| Compound | Space group | Theory | Result |
|---|---|---|---|
| KSrNbSe4 | P2_1/m | HSE06 | theoretical lowest direct bandgap 2.35 eV; theoretical band gap with SOC 2.34 eV |
| VBrCl3 | P21/m | HSE06 | theoretical lowest direct bandgap 1.95 eV |